Simulation summary

According to r²SCAN + SOC, orthorhombic dicalcium stannide (remark: The undoped crystal's own electrons and holes change the coefficient by 10 μV/K or more up to 10¹⁹ per cm³ at 600 K and up to 10²⁰ at 900 K, and the second set's often at heavier doping and lower temperature too. Those values, of which some even have their sign reversed, hang on the gap, and on giving electrons and holes the same relaxation time. r2SCAN usually makes a gap too narrow. HSE06 gives these bands a gap of 0.37 eV) has a undoped conductivity over relaxation time (300 K) of 0.0049 ×10¹⁸ per Ω m s, a undoped conductivity over relaxation time (600 K) of 0.26 ×10¹⁸ per Ω m s and a undoped conductivity over relaxation time (900 K) of 1.3 ×10¹⁸ per Ω m s. At the HSE06 + SOC level, Cd2SnGeP4 (I-4) shows a undoped conductivity over relaxation time (a, 900 K) of 0.00057 ×10¹⁸ per Ω m s and a undoped conductivity over relaxation time (c, 900 K) of 0.00060 ×10¹⁸ per Ω m s. At the HSE06 + SOC level, In2Te2Se (I41md) shows a undoped conductivity over relaxation time (900 K) of 0.00010 ×10¹⁸ per Ω m s. According to r²SCAN + SOC, InAsSe3 (Cmc21) (remark: The undoped crystal's own electrons and holes change the coefficient by 10 μV/K or more up to 10¹⁸ per cm³ at 900 K, and the second set's often at heavier doping and lower temperature too. Those values hang on the gap, and on giving electrons and holes the same relaxation time. r2SCAN usually makes a gap too narrow. HSE06 gives these bands a gap of 1.12 eV) has a undoped conductivity over relaxation time (600 K) of 0.0010 ×10¹⁸ per Ω m s and a undoped conductivity over relaxation time (900 K) of 0.040 ×10¹⁸ per Ω m s. At the HSE06 + SOC level, monoclinic silver carbonate shows a undoped conductivity over relaxation time (900 K) of 8.4e-05 ×10¹⁸ per Ω m s. According to HSE06 + SOC, LaAsP4 (No. 11) has a undoped conductivity over relaxation time (300 K) of 7.8e-06 ×10¹⁸ per Ω m s, a undoped conductivity over relaxation time (600 K) of 0.012 ×10¹⁸ per Ω m s and a undoped conductivity over relaxation time (900 K) of 0.17 ×10¹⁸ per Ω m s. At the r²SCAN + SOC level, RbSb2Se4 (P-1) (remark: The undoped crystal's own electrons and holes change the coefficient by 10 μV/K or more up to 10¹⁸ per cm³ at 900 K, and the second set's often at heavier doping and lower temperature too. Those values hang on the gap, and on giving electrons and holes the same relaxation time. r2SCAN usually makes a gap too narrow. HSE06 gives these bands a gap of 1.56 eV) shows a undoped conductivity over relaxation time (best conducting, 600 K) of 0.00012 ×10¹⁸ per Ω m s, a undoped conductivity over relaxation time (best conducting, 900 K) of 0.0095 ×10¹⁸ per Ω m s, a undoped conductivity over relaxation time (second, 600 K) of 5.1e-05 ×10¹⁸ per Ω m s, a undoped conductivity over relaxation time (second, 900 K) of 0.0048 ×10¹⁸ per Ω m s, a undoped conductivity over relaxation time (third, 600 K) of 2.3e-05 ×10¹⁸ per Ω m s and a undoped conductivity over relaxation time (third, 900 K) of 0.0020 ×10¹⁸ per Ω m s. According to HSE06 + SOC, RhAsO4 (I41md) has a undoped conductivity over relaxation time (a, 900 K) of 0.0015 ×10¹⁸ per Ω m s and a undoped conductivity over relaxation time (c, 900 K) of 0.00072 ×10¹⁸ per Ω m s. According to r²SCAN + SOC, CuNiSbS3 (P212121) (remark: The undoped crystal's own electrons and holes change the coefficient by 10 μV/K or more up to 10¹⁹ per cm³ at 600 K and up to 10²⁰ at 900 K, and the second set's often at heavier doping and lower temperature too. Those values hang on the gap, and on giving electrons and holes the same relaxation time. r2SCAN usually makes a gap too narrow) has a undoped conductivity over relaxation time (a, 300 K) of 0.00033 ×10¹⁸ per Ω m s, a undoped conductivity over relaxation time (a, 600 K) of 0.098 ×10¹⁸ per Ω m s, a undoped conductivity over relaxation time (a, 900 K) of 0.77 ×10¹⁸ per Ω m s, a undoped conductivity over relaxation time (b, 300 K) of 0.00018 ×10¹⁸ per Ω m s, a undoped conductivity over relaxation time (b, 600 K) of 0.065 ×10¹⁸ per Ω m s and a undoped conductivity over relaxation time (b, 900 K) of 0.56 ×10¹⁸ per Ω m s. According to HSE06 + SOC, Tl2HgGeTe4 (No. 121) has a undoped conductivity over relaxation time (a, 300 K) of 0.0040 ×10¹⁸ per Ω m s, a undoped conductivity over relaxation time (a, 600 K) of 0.24 ×10¹⁸ per Ω m s, a undoped conductivity over relaxation time (a, 900 K) of 1.2 ×10¹⁸ per Ω m s, a undoped conductivity over relaxation time (c, 300 K) of 0.0034 ×10¹⁸ per Ω m s, a undoped conductivity over relaxation time (c, 600 K) of 0.21 ×10¹⁸ per Ω m s and a undoped conductivity over relaxation time (c, 900 K) of 1.1 ×10¹⁸ per Ω m s. According to r²SCAN + SOC, CrGa4 (No. 229) (remark: The undoped crystal's own electrons and holes change the coefficient by 10 μV/K or more up to 10²¹ per cm³ at 300 K, up to 10²¹ at 600 K and up to 10²¹ at 900 K, and the second set's often at heavier doping and lower temperature too. Those values hang on the overlap, and on giving electrons and holes the same relaxation time. HSE06 gives these bands no gap) has a undoped conductivity over relaxation time (300 K) of 44 ×10¹⁸ per Ω m s, a undoped conductivity over relaxation time (600 K) of 47 ×10¹⁸ per Ω m s and a undoped conductivity over relaxation time (900 K) of 53 ×10¹⁸ per Ω m s. At the HSE06 + SOC level, Sn3As2Te2S4 (No. 166) shows a undoped conductivity over relaxation time (a, 300 K) of 0.057 ×10¹⁸ per Ω m s, a undoped conductivity over relaxation time (a, 600 K) of 0.83 ×10¹⁸ per Ω m s and a undoped conductivity over relaxation time (a, 900 K) of 2.7 ×10¹⁸ per Ω m s.